Simulation summary

## BaSrTeBr₂ (space group P2/m)
LDA (VWN) results
theoretical band gap: 2.47 eV